Computed values

We ran hybrid DFT (HSE06) on TaTiSr$_{2}$O$_{6}$ [P4/mmm, no. 123] and found that its calculated electronic band gap is 0.00 eV.
We ran DFT (r2SCAN) on orthorhombic thulium chromium boride TmCrB4 [Pbam] and found that its enthalpy of formation is -0.75 eV/atom.
When Rh(111) [Fm-3m]/CsICl$_{2}$(11-20) [R-3m] is calculated with r2SCAN+rVV10, the d$_{min}$ (film–substrate) is 2.27 Å and the dipole potential step across the interface is -0.444 eV.
When ML PtSe$_{2}$ in contact with graphite is calculated with r2SCAN+rVV10, the ideal work of separation (unrelaxed) is 0.303 J/m^2, the height of the monolayer above the substrate surface is 3.45 Å, the work function Φ of the contact is 4.32 eV and the shift of the vacuum level caused by the 2D overlayer is 0.325 eV.
When Mg3Pt3CuZn2 [P-62m] is calculated with DFT (r2SCAN), the spectral width of the hyperbolic regime is 0.00 eV and the ⟨ε$_{2}$^inter⟩ (800–2500 nm) is 33.
When Bi$_{4}$Mg$_{5}$Ba [P-3m1, no. 164] is calculated with DFT (r2SCAN), the enthalpy of formation is -0.55 eV/atom.
When Cr$_{2}$Ba$_{3}$O$_{6}$ [R-3c, no. 167] is calculated with r2SCAN + SOC, the magnetocrystalline anisotropy constant is -0.40 MJ/m³ and the magneto-crystalline anisotropy energy E$_{MCA}$ is -0.20 meV per magnetic atom.
When the point defect Ti$_{\mathrm{Ag}}$ in Ti$_{4}$Ag$_{2}$O$_{9}$ [C2/m, no. 12] (4i site at (0.02, 0, 0.38), in equilibrium with the host's decomposition products) is calculated with r2SCAN with HSE06 band edges (remark: further charges may be stable), the formation energy at the VBM for charge state +2 is 2.50 eV, the formation energy at the VBM for charge state +1 is 5.28 eV and the formation energy at the VBM for charge state 0 is 7.87 eV.
We ran r2SCAN+U on Pb2MgFeO6 [R3] and found that its minimum Fe–O interatomic distance is 1.97 Å, its minimum Mg–O interatomic distance is 2.07 Å and its minimum Pb–O interatomic distance is 2.15 Å.
When stannite Cu2HgSiTe4 [I-42m] (+3% biaxial strain in the (110) plane, other dimensions held) is calculated with DFT (PBEsol) (remark: without LO-TO splitting), the ω$_{max}$(Γ) is 321 cm⁻¹.
We ran r2SCAN+rVV10 on La5Sb4S [I4/m] and found that its magnitude of the S quadrupole coupling constant is 1.66 MHz and its maximum sulfur nuclear quadrupole resonance (NQR) frequency is 0.831 MHz.
We ran DFT (r2SCAN) on Np$_{2}$BaRb$_{2}$O$_{7}$ [I4/mmm, no. 139] and found that its calculated electronic band gap is 0.63 eV.